DFT results

r²SCAN predicts that OsSbS [P2$_{1}$/c] has a calculated energy band gap of 1.34 eV. Experiment gives it a band gap of 1.2 eV (thermal gap, from data above 700 K, resistivity vs temperature).

HSE06+D3 predicts that UTeO$_{6}$ [P2$_{1}$/c] has a calculated energy band gap of 4.49 eV.

GW (G0W0 from r2SCAN) gives B$_{2}$AsP [I-42d] (start: r²SCAN) a calculated energy band gap of 2.04 eV.

rev-vdW-DF2 predicts that β-MgCl$_{2}$ has a calculated energy band gap of 5.37 eV. In the lab, MgCl2 (R-3m) shows a band gap of 9.2 eV.

HSE gives LiUTe$_{2}$ [R-3m] a calculated energy band gap of 0.34 eV.

an optimally tuned hybrid with spin-orbit coupling gives Ag$_{6}$Al$_{2}$Ge$_{2}$O$_{9}$ [P1] a calculated energy band gap of 2.11 eV.

GGA-PBEsol predicts that zinc-blende ZnS [F-43m] ((001) in-plane biaxial strain of +1.5%) has a calculated energy band gap of 1.96 eV. When unstrained ZnS (β, F-43m) is measured, the band gap is 3.6 eV (0 K).

PBE0 predicts that a two-dimensional crystal of ordered Cd$_{0.5}$Mg$_{0.5}$Cl$_{2}$ [C2/m] (3 ML) has a calculated energy band gap of 6.19 eV.

DD-r2SCANH with spin-orbit coupling gives Na$_{2}$Pb$_{2}$S$_{3}$ [I2$_{1}$3] a calculated energy band gap of 1.36 eV.

HSE06@PBE predicts that CaMg$_{2}$As$_{2}$ [P-3m1] (pressurized to 1 GPa) has a calculated energy band gap of 1.91 eV.

HSE predicts that BaZn$_{2}$Sb$_{2}$ [Pnma] has a calculated energy band gap of 0.23 eV.

r²SCAN gives CoPtNi [P3m1] a calculated energy band gap of 0.00 eV.